| formula | symmetry | system | functional | result |
|---|---|---|---|---|
| Ru6SiP3 | P21/m | - | r²SCAN | worst-axis resistivity scaling figure of merit ρ_0 × λ 23.6 ×10⁻¹⁶ Ω m² |
| Ba2CuPd4Sb3 | P-4m2, No. 115 | - | r²SCAN | volumetric mass density 8.03 g/cc |
| Br5IMoRb2 | I4mm, No. 107 | - | r²SCAN | cell volume per atom 34.9 Å3/atom |
| SbTe | Imm2 | - | r2SCAN+rVV10 | color coordinate L* 80; a* coordinate in CIELAB color space 3; b* coordinate in CIELAB colour space -3; C* (CIELAB color) 4 |
| lithium niobite (LiNbO2) | - | +2% biaxial strain in the (10-10) plane | PET-OMat-S+D3(BJ) (machine-learned potential) | min. optical phonon freq. at Γ (imag. as negative) 57.56 cm^-1 |
| As2CsGa2O7Rb | Imm2, No. 44 | - | r²SCAN | ⟨V_Bader⟩(Cs) 36.4 Å^3; ⟨V_Bader⟩(Rb) 28.8 Å^3; ⟨V_Bader⟩(Ga) 9.1 Å^3; ⟨V_Bader⟩(As) 20.9 Å^3; ⟨V_Bader⟩(O) 16.9 Å^3 |
| CdKLaO3 | P2_1/m, No. 11 | - | r2SCAN shifted to the HSE06 gap | n(589 nm) at 36° from c 2.00; index of refraction at 37° to the a-axis for a wavelength of 589 nm 2.03; index of refraction for b-polarized light (589 nm) 2.07 |
| O9Pu2Rb3Y | P3m1, No. 156 | - | r2SCAN shifted to the HSE06 gap | RI (long-wavelength limit) 2.16; high-frequency dielectric constant ε_∞ 4.66; RI at 589 nm 2.29; long-wavelength Δn 0.017; Δn(589 nm) 0.027; E_onset (direct absorption, α = 1/μm) 2.81 eV |